Simulation summary

Calculations on cadmium indium sulfide (CdIn2S4) in No. 39 with DFT (PBEsol) yield a volume of the unit cell (28 atoms) of 701.6 Å³. Calculations on Sr2ZrNbO6 (strontium zirconium niobium oxide) in No. 123 with DFT-LDA yield a unit-cell volume of 132.5 Å³, a number of formula units Z of 1 and a volume per atom of 13.25 Å³. Calculations on UIr3B2 (uranium iridium boride) in No. 191 with DFT (PBEsol) yield a unit-cell volume of 79.06 Å³ and a number of formula units Z of 1. Calculations on the Cr-Ni-Pt compound Cr2NiPt9 in No. 123 with DFT (r2SCAN) yield a conventional cell volume of 176.0 Å³, a number of formula units Z of 1 and a volume per atom of 14.67 Å³. With DFT-LDA, we obtain for BrCdCl2K in No. 123 a unit-cell volume of 140.7 Å³ and a number of atoms in the cell of 5. With DFT (r2SCAN), we obtain for the Zr-V-W compound Zr2V3W in No. 166 a unit cell volume (hexagonal axes, 18 atoms) of 307.6 Å³. Calculations on Cs3CeTh2Se6 in C2/m with r2SCAN+rVV10 yield a unit cell volume (24 atoms) of 811.0 Å³. Calculations on BCsO4Si in No. 33 with DFT (r2SCAN) yield a volume of the unit cell (28 atoms) of 376.3 Å³.